Simulation summary

r2SCAN+rVV10 with HSE06 band edges run on Fm-3m LiCl(100) on C2/m As2Te3(201) finished: valence band discontinuity ΔE_v (positive if higher in the film) = -2.95 eV, conduction band discontinuity ΔE_c (positive if higher in the film) = 4.28 eV
r2SCAN + spin-orbit coupling run on AgK2NbS4 (Fddd, #70), p-type carriers finished: thermopower S with 1e+18 carriers/cm³ at 300 K = 616 μV K⁻¹, thermopower S with 1e+19 carriers/cm³ at 300 K = 418 μV K⁻¹, thermopower S with 1e+20 carriers/cm³ at 300 K = 226 μV K⁻¹, thermopower S with 1e+21 carriers/cm³ at 300 K = 77 μV K⁻¹
HSE06 hybrid DFT run on AsSbSeSn (R3m, #160) finished: theoretical minimum direct band gap = 1.95 eV, theoretical band gap with SOC = 1.25 eV, theoretical smallest direct gap including spin–orbit coupling (SOC) = 1.84 eV
r2SCAN shifted to the HSE06 gap run on rhombohedral BaO3Ti finished: refractive index n (λ → ∞) = 2.21, ε_∞ = 4.87, RI at 589 nm = 2.28, birefringence in the long-wavelength limit = 0.074, optical anisotropy Δn (589 nm) = 0.085, Abbe number = 23 [lab value: BaO3Ti (P4mm): refractive index = 2.39 (single crystal, wavelength not explicitly stated), electronic permittivity = 5.4; BaO3Ti (tetragonal, P4mm): size of the birefringence = 0.055 (single crystal, 298 K, negative, n_c - n_a = -0.055)]
r2SCAN meta-GGA run on Sc2PdPt9 (P4/mmm) finished: intraband plasma frequency = 4.42 eV, RMS Fermi velocity = 3.49 ×10⁵ m/s, product of electrical resistivity ρ and carrier mean free path λ = 10.0 ×10⁻¹⁶ Ω m², minimum unscreened plasma frequency = 3.42 eV, ħω_p (max) = 4.84 eV, resistivity scaling figure of merit ρλ for the best axis = 8.65 ×10⁻¹⁶ Ω m²
r2SCAN+U run on MnO5Se (C2/c, #15) finished: V_zz(Mn) = -16.3 ×10²¹ V/m², Mn-site field-gradient asymmetry parameter = 0.07, magnitude of the Mn quadrupole coupling constant = 130 MHz, highest ν_NQR(Mn) = 39.0 MHz, V_zz(Se) = 2.13 ×10²¹ V/m², Se-site field-gradient asymmetry parameter = 0.70
r2SCAN+rVV10 run on C15H16ClN3O4 (P-1, #2) finished: H–N nearest-neighbor distance = 1.02 angstrom, C–H nearest-neighbor distance = 1.07 angstrom, C–N nearest-neighbor distance = 1.34 angstrom, NN C–C separation = 1.36 angstrom, O–Cl nearest-neighbor distance = 1.44 angstrom
r2SCAN meta-GGA run on CuGaMg4 (110) surface (I422, #97), terminated by 2 Mg over Mg finished: E_vac − E_F = 3.89 eV
r2SCAN meta-GGA run on FeGa5Hf (P4/mmm, #123), uniaxial [100] strain of -3.6%, laterally clamped finished: DOS within ~0.2 eV of E_F = 0.314 states/eV per atom, total energy per atom referenced to zero strain = 16.09 meV per atom, axial stress under uniaxial loading (tensile positive) = -9.405 GPa
DFT-LDA run on CuPZn (P-62m, #189) (remark: doubtful: it includes the strain energy of another functional's geometry) finished: E_f = 0.01 eV/atom
r2SCAN meta-GGA run on LaAgGa (Pmma) finished: ρλ along the worst axis = 32.4 ×10⁻¹⁶ Ω m²
HSE06 hybrid DFT run on beta-NaFeO2-type MgN2Sn (010) surface, terminated by MgN2Sn over MgN2Sn, pattern: 2 of 2 that end so, from the bulk band edges finished: E_vac − E_VBM = 6.00 eV
r2SCAN+rVV10 with HSE06 band edges run on film of Mg2SiO4(100) [Pnma] on Cu2ZnSiS4(110) [Pmn21] finished: valence band discontinuity ΔE_v (positive if higher in the film) = -2.55 eV, conduction band discontinuity ΔE_c (positive if higher in the film) = 1.53 eV
HSE06 hybrid DFT run on Si2N2O (Cmc21), O on N's site next to O on N's site (remark: the host may rearrange around O_N–O_N(0); the host may rearrange around O_N–O_N(-1)) finished: ε(-/0) − E_v = 5.18 eV, E_c − ε(-/0) = 1.43 eV
DFT (PBEsol) run on Mg26O25 (Pmmm, #47) finished: shear modulus of elasticity = 46 GPa, E-modulus = 110 GPa
r2SCAN meta-GGA run on Au2BaSnZn (I-4m2, #119) finished: magnitude of the Zn quadrupole coupling constant = 9.18 MHz, highest ν_NQR(Zn) = 2.75 MHz, V_zz(Sn) = -8.97 ×10²¹ V/m², Sn-site field-gradient asymmetry parameter = 0.00
r2SCAN meta-GGA run on Sr5Nb5O16 (Pmn21) finished: number of 4d electrons per niobium atom in filled states = 2.7, niobium 4d band centre (filled states only, Fermi level at zero) = -6.21 eV, number of 2p electrons per oxygen atom in filled states = 5.0, oxygen 2p band centre (filled states only, Fermi level at zero) = -5.46 eV
DFT (PBEsol) run on AgBaCaIrN (Imma, #74), +0.5% (001) biaxial strain finished: lowest ω_opt(Γ) (< 0 if imaginary) = 15.26 cm^-1
r2SCAN+U run on BaDyFe4O7 (P21, #4) finished: spin splitting between the valence band edges = 0.08 eV, energy of the other spin channel's band edge above the conduction band minimum = 0.17 eV
r2SCAN meta-GGA run on CNZr4 (Imma, #74) finished: mean Bader charge on zirconium atoms = 1.09 e, mean Bader charge on carbon atoms = -2.34 e, mean Bader charge on nitrogen atoms = -2.00 e
r2SCAN+rVV10 run on Na2HgO2(001) [I4/mmm]/GaSe(0001) [P-6m2] finished: ideal work of separation = 0.261 J m-2, shortest film–substrate distance = 3.04 angstrom, potential step due to the interface dipole = -0.357 eV
r2SCAN meta-GGA run on Cu2RhZn6 (C2/m, #12) finished: abs. cross section per particle volume (small sphere in water, 400–700 nm) = 15 μm²/μm³, abs. cross section per particle volume (small sphere in water, 700–1350 nm) = 3.9 μm²/μm³
HSE06 + spin-orbit coupling run on AgHgSbSe2 (P21/m, #11), free carriers (electrons) finished: thermopower S with 1e+18 carriers/cm³ at 300 K = -600 μV K⁻¹, thermopower S with 1e+19 carriers/cm³ at 300 K = -407 μV K⁻¹, thermopower S with 1e+20 carriers/cm³ at 300 K = -229 μV K⁻¹, thermopower S with 1e+21 carriers/cm³ at 300 K = -57 μV K⁻¹
HSE06 hybrid DFT run on wurtzite GaP, strained +2.25% in shear between [1-100] and [11-20] finished: m_e* = 0.32 m0 [lab value: unstrained GaP (F-43m): electron mass = 0.35 m_e (298 K)]